Calculated properties

[derived from the RPA on the spins' coupling (on r2SCAN+U's orbitals)] orthorhombic Sr(VO)2(PO4)2 (Fdd2) (remark: too small to rank the orders): lead of the best antiparallel order over parallel spins by the RPA = 0.5 meV per magnetic atom